Simulation summary

[r²SCAN+U+rVV10] Cs2CuBrCl3 [I4mm]: heat of formation = -1.57 eV atom⁻¹
[r2SCAN meta-GGA] orthorhombic La3CuO2S3 [Pnma, no. 62]: elastic tensor component C11 = 176 GPa, elastic tensor component C12 = 39.7 GPa, elastic tensor component C13 = 56.2 GPa, elastic tensor component C22 = 181 GPa, elastic tensor component C23 = 63.4 GPa, elastic tensor component C33 = 137 GPa
[r2SCAN meta-GGA] SrGa2P2 [R-3m]: softest optical mode frequency at q = 0 (negative if unstable) = 87.55 cm^-1
[HSE06 hybrid DFT] Lu0.125Bi0.875VO4 [I41/amd, no. 141], chemically disordered alloy: band gap to the lowest conduction state at the zone centre (Γ) = 4.21 eV
[r2SCAN meta-GGA] orthorhombic Au7In2Bi [Cmmm, no. 65]: Vzz(In) = -14.4 ×10²¹ V/m², asymmetry parameter of the electric field gradient at In = 0.40, absolute value of eQV_zz/h at the indium nucleus = 269 MHz, position of the highest-frequency peak in the indium NQR spectrum = 44.2 MHz, Vzz(Bi) = 13.0 ×10²¹ V/m²
[r2SCAN meta-GGA] Pd3RuO8 [R-3m] (remark: the magnetic order is undecided): largest site-resolved magnetic moment = 1.21 μ_B, saturation magnetization = 0.15 T, energy of the lowest non-ferromagnetic order relative to the ferromagnetic state = -1 meV per magnetic atom
[r2SCAN meta-GGA] hexagonal ScFe6Si6 [P6/mmm, no. 191]: 3d-projected electron count per Sc site in the occupied bands = 2.1, occupied Sc 3d band centre relative to EF = -2.82 eV, 3d-projected electron count per Fe site in the occupied bands = 6.9, occupied Fe 3d band centre relative to EF = -2.97 eV, 3p-projected electron count per Si site in the occupied bands = 3.0, occupied Si 3p band centre relative to EF = -4.48 eV
[HSE06 hybrid DFT] orthorhombic NaBa2Sr2B3N6 [Fmmm, no. 69]: computed lowest direct band-gap energy E_dir = 3.810 eV, hole effective mass (harmonic mean over directions) = 0.756 m_e
[r2SCAN meta-GGA] hexagonal V2Co3Si [P63/mmc, no. 194]: shear modulus = 112 GPa, tensile modulus = 278 GPa, transverse contraction ratio = 0.24, theoretical density = 7.33 g cm⁻³, modulus of hydrostatic compression = 174 GPa, A^U = 0.12
[HSE06 hybrid DFT] tetragonal Ac2ZnTiO6 [P4mm, no. 99]: computed band gap = 3.63 eV
[r2SCAN meta-GGA] hexagonal Y6RuSn2 [P-62m, no. 189]: magnitude of the Ru spin magnetic moment with spin-orbit coupling = 0.16 μ_B, total spin moment M_spin with spin–orbit coupling (SOC) = 0.97 μB per formula unit
[r²SCAN+rVV10 shifted to the HSE06 gap] KAcTe2 [R-3m]: computed absorption onset relative to the band gap = 0.47 eV, direct optical absorption onset E_onset at 10 μm⁻¹ = 3.07 eV, linear absorption coefficient (direct transitions, 589 nm) = 0.00 per μm, ideal solar conversion efficiency of a 0.5 micron thick PV cell without phonon-assisted absorption = 4.0 %